Computed values

* film of Rh(111) on corundum-structured Al2O3(01−12): r2SCAN+rVV10 (remark: this method failed a lab check: a work of adhesion's change between two substrates) separation work 1.53 J m-2, work of adhesion (capped at twice the metal surface energy) 1.53 J m-2, contact angle 115 degrees
* δ-NbN(100) on TiSi2(010) (Cmcm): r2SCAN+rVV10 ideal work of separation (W_sep) 2.83 J m-2, shortest film–substrate distance 1.84 angstrom, contact potential difference V_CPD -0.95 eV
* Cu(110) on GdScO3(100): r2SCAN+rVV10 (remark: this method failed a lab check: work of separation) ideal work of separation (W_sep) 1.41 J m-2
* Bi(0001) on VB(101) (CrB structure): r2SCAN+rVV10 separation work 1.73 J m-2, work of adhesion (capped at twice the metal surface energy) 0.62 J m-2, contact angle 0 degrees, interface spacing 1.60 angstrom
* TaS2(0001) on SrGeTeO6(0001): r2SCAN+rVV10 (remark: this method failed a lab check: work of separation) ideal work of separation (W_sep) 0.397 J m-2
* Cr(100) on RuSi(100): r2SCAN+rVV10 (remark: this method failed a lab check: work of separation) ideal work of separation (W_sep) 2.95 J m-2
* Pca21 HfO2(100) on Fm-3m BaTe(100): r2SCAN+rVV10 ideal work of separation (W_sep) 0.85 J m-2, shortest film–substrate distance 2.81 angstrom, dipole-induced potential shift at the interface 1.04 eV
* AlGaN2(100) [wurtzite (11-20)] on Ta3N5(110): r2SCAN+rVV10 ideal work of separation (W_sep) 1.98 J m-2, shortest film–substrate distance 1.86 angstrom, dipole-induced potential shift at the interface 0.27 eV
* HfO2(010) (Pbca) on Ag2BaSnSe4(001): r2SCAN+rVV10 ideal work of separation (W_sep) 1.17 J m-2, shortest film–substrate distance 2.23 angstrom, dipole-induced potential shift at the interface -0.395 eV
* Pm-3m ScPt3(111) on P6422 TaSi2(0001): r2SCAN+rVV10 ideal work of separation (W_sep) 4.45 J m-2, shortest film–substrate distance 2.37 angstrom, contact potential difference V_CPD 0.73 eV
* P21/c Co2Al9(001) on Pnnm NiSb2(101): r2SCAN+rVV10 ideal work of separation (W_sep) 2.04 J m-2, shortest film–substrate distance 2.41 angstrom, contact potential difference V_CPD -0.26 eV
* Si(110) on AlP(110): r2SCAN+rVV10 ideal work of separation (W_sep) 2.73 J m-2, shortest film–substrate distance 2.29 angstrom, dipole-induced potential shift at the interface 0.402 eV
* Pnma PtSi(101) on F-43m YNiBi(110): r2SCAN+rVV10 (remark: this method failed a lab check: work of separation) ideal work of separation (W_sep) 2.41 J m-2
* DyH2(111) on Nb4AlC3(0001): r2SCAN+rVV10 ideal work of separation (W_sep) 2.45 J m-2, shortest film–substrate distance 1.99 angstrom, contact potential difference V_CPD -1.61 eV
* film of TiAl(101) on MgB2(10−11): r2SCAN+rVV10 (remark: this method failed its lab check) separation work 3.31 J m-2, work of adhesion (capped at twice the metal surface energy) 3.31 J m-2, contact angle 52 degrees
* SrTiO3(110) on PbTe(110), fit 2: r2SCAN+rVV10 ideal work of separation (W_sep) 0.612 J m-2, shortest film–substrate distance 2.40 angstrom, dipole-induced potential shift at the interface -0.478 eV